Calculated properties

1. Ni2FeSbO6 [R3]: r²SCAN+U phonon cut-off frequency ν_max 706 cm^-1, highest longitudinal-optic mode frequency at the Brillouin zone centre 701 cm^-1, first moment of the normalized phonon density of states 371 cm^-1, ΘD from the first moment of the phonon DOS 713 K, maximum phonon gap 30 cm^-1, ZPE 69.1 meV per atom
2. Rh₂Y₂Mg [Immm], at 3 GPa: DFT (LDA) near-Fermi-level density of states (DOS, window half-width ≈ 0.2 eV) 0.526 states/eV per atom
3. SnPt₇Sb₂ [I4/mmm], (100) surface plane, slab thickness = 5.9 Å: DFT-PBEsol computed energy band gap 0.00 eV
4. calcium oxide, (100) surface plane: DD-RSH-CAM, as a correction to r²SCAN+rVV10 depth of the valence band maximum below the vacuum level from DD-RSH-CAM 5.88 eV, depth of the DD-RSH-CAM conduction band minimum below the vacuum level -1.19 eV; vs expt.: CaO (Fm-3m): surface electron affinity 1 eV
5. Pt₂NiFe [Pmmm]: DFT-r2SCAN (remark: metallic, and in good metals electrons carry most of the heat) B/G ratio 2.43, vl 4.74 km s⁻¹, transverse sound velocity 2.44 km s⁻¹, Debye-averaged speed of sound 2.73 km s⁻¹, T_Debye 342 K, κph,min 0.94 W/m·K
6. GaAg₂Ba [P6₃/mmc]: DFT-r2SCAN electric field gradient Vzz at Ba -11.3 ×10²¹ V/m², Ba-site field-gradient asymmetry parameter 0.00, Ba quadrupolar coupling constant CQ (absolute value) 64.3 MHz, frequency of the uppermost Ba NQR line 32.2 MHz, electric field gradient Vzz at Ag 12.1 ×10²¹ V/m², Ag-site field-gradient asymmetry parameter 0.00
7. cubic VBaO₃: DFT-r2SCAN volume per atom 12.2 Å3/atom
8. P4₂/mnm MnO₂(100)/Fd3̄m Ge(100) interface: r²SCAN+rVV10 with HSE06 band edges band offset VBM(MnO₂) − VBM(Ge) -1.79 eV, band offset CBM(MnO₂) − CBM(Ge) -0.69 eV
9. SnGaLa₂ [Amm2]: DFT-PBEsol lowest zone-centre optic mode frequency (negative when imaginary) 75.28 cm^-1, λep 0.466, electron mean free path at 300 K 2.518 nm
10. Si₃C₂Sn [P3m1], ε_biax = +0.75% in the (0001) plane: DFT (LDA) near-Fermi-level density of states (DOS, window half-width ≈ 0.4 eV) 0.122 states/eV per atom
11. La2IrSn4 [Amm2]: DFT-r2SCAN Fermi-level DOS projected onto La 5d orbitals (per eV per La atom) 0.54, Fermi-level DOS projected onto La 4f orbitals (per eV per La atom) 0.10, Fermi-level DOS projected onto Ir 5d orbitals (per eV per Ir atom) 0.58, Fermi-level DOS projected onto Sn 5s orbitals (per eV per Sn atom) 0.047, Fermi-level DOS projected onto Sn 5p orbitals (per eV per Sn atom) 0.34
12. amorphous La53Zr40Te7 oxide: r²SCAN+rVV10 (remark: a learned potential made the glass) harmonic vibrational heat capacity per unit mass at 500 K 0.427 J/g·K, harmonic vibrational heat capacity per unit mass at 600 K 0.438 J/g·K